## Ir4Sb3Te5 [R3]
r2SCAN meta-GGA results
conventional cell volume (hexagonal axes): 807.8 Å³
number of formula units Z: 3
volume per atom: 22.44 Å³

## BaNi3 intermetallic [R-3m]
r2SCAN+rVV10 results
conventional cell volume (hexagonal axes, Z = 3): 226.7 Å³

## CoAuAg2 intermetallic [R3m]
HSE06 hybrid DFT results
conventional cell volume (hexagonal axes, Z = 3): 199.5 Å³

## ZrTiAg intermetallic [P4/mmm]
HSE06 hybrid DFT results
conventional cell volume (6 atoms): 115.4 Å³
volume per atom: 19.23 Å³

## LiZn2Tl intermetallic [I4/mmm]
SevenNet-l3i5 (machine-learned potential) results
conventional cell volume (Z = 2): 147.3 Å³

## Y3PdAg2 intermetallic [P4/mmm]
r2SCAN+D3(BJ)-ATM results
conventional cell volume: 136.2 Å³
number of formula units Z: 1
volume per atom: 22.70 Å³

## zirconium gold germanide (ZrAuGe2) [P4/mmm]
OFR2 results
conventional cell volume: 70.20 Å³
number of atoms in the cell: 4

## Ba4SnO6 [R-3c]
r2SCAN meta-GGA results
conventional cell volume (hexagonal axes): 1196 Å³
number of formula units Z: 6
volume per atom: 18.12 Å³

## Ge3Sb2Se2STe3 [Cm]
DFT (PBEsol) results
conventional cell volume (22 atoms): 584.3 Å³

## B5Al3N4As4 [R3m]
r2SCAN meta-GGA results
conventional cell volume (hexagonal axes): 576.9 Å³
number of atoms in the cell: 48
volume per atom: 12.02 Å³

## Ga3AlAs2Sb2 [P3m1]
r2SCAN meta-GGA results
conventional cell volume: 206.3 Å³
number of atoms in the cell: 8

## SrSnTeO6 [P312]
HSE06 hybrid DFT results
conventional cell volume (9 atoms): 131.3 Å³
volume per atom: 14.59 Å³

## iron gallium sulfide (Fe2Ga3S7) [P1]
r2SCAN+rVV10 results
conventional cell volume (12 atoms): 250.3 Å³

## titanium zirconium nitride (TiZrN2) [P4/mmm]
PET-OMat-S (machine-learned potential) results
conventional cell volume: 44.09 Å³
number of formula units Z: 1
volume per atom: 11.02 Å³

## CsMg4SbAs2 [P4/mmm]
CAM-B3LYP results
conventional cell volume: 232.8 Å³
number of atoms in the cell: 8
volume per atom: 29.10 Å³

## beryllium cadmium tin antimonide (Be7CdSn8Sb16) [I-4]
HSEsol results
conventional cell volume: 1789 Å³
number of atoms in the cell: 64

## Sc3Sb2Se [Immm]
SG4 results
conventional cell volume: 273.9 Å³
number of atoms in the cell: 12
volume per atom: 22.82 Å³

## In2BAs3 [Imm2]
DFT (PBEsol) results
conventional cell volume (12 atoms): 269.3 Å³

## cubic barium titanate [Pm-3m]
optB88-vdW results
conventional cell volume (5 atoms): 64.74 Å³

## manganese vanadium oxide (MnVO4) [I41md]
r2SCAN+U results
conventional cell volume: 229.7 Å³
number of atoms in the cell: 24

## lithium indium telluride (LiInTe2) [P-3m1]
r2SCAN meta-GGA results
conventional cell volume: 109.5 Å³
number of formula units Z: 1
volume per atom: 27.37 Å³

## KTlH2F4 [I422]
vdW-DF2 results
conventional cell volume: 245.3 Å³
number of atoms in the cell: 16

## TlTeS [P1]
rev-vdW-DF2 results
conventional cell volume: 183.6 Å³
number of formula units Z: 2

## NaCa3Pd8 intermetallic [R3m]
r2SCAN meta-GGA results
conventional cell volume (hexagonal axes): 666.7 Å³
number of atoms in the cell: 36

## lithium zinc indium sulfide (LiZn3InS5) [P1]
r2SCAN+rVV10 results
conventional cell volume (10 atoms): 204.6 Å³
volume per atom: 20.46 Å³

## bismuth scandate (BiScO3) [R3m]
PET-OMat-S (machine-learned potential) results
conventional cell volume (hexagonal axes): 226.8 Å³
number of atoms in the cell: 15
volume per atom: 15.12 Å³

## InSbS3 [Cmc21]
PBEsol+D3(BJ) results
conventional cell volume (20 atoms): 442.9 Å³

## LaNi2Ge2 [I4/mmm]
PET-OMat-S (machine-learned potential) results
conventional cell volume: 175.2 Å³
number of atoms in the cell: 10
volume per atom: 17.52 Å³

## RbAgNpCl6 [P-31c]
r2SCAN+U results
conventional cell volume (Z = 2): 610.9 Å³

## CaMg2Cu2 intermetallic [I4/mmm]
r2SCAN meta-GGA results
conventional cell volume (10 atoms): 204.6 Å³
volume per atom: 20.46 Å³

## Y3Re5In intermetallic [P63/mmc]
r2SCAN meta-GGA results
conventional cell volume: 693.4 Å³
number of atoms in the cell: 36
volume per atom: 19.26 Å³

## CdMgSeTe [I212121]
PET-MAD-S 1.6+D3(BJ) (machine-learned potential) results
conventional cell volume: 484.2 Å³
number of atoms in the cell: 16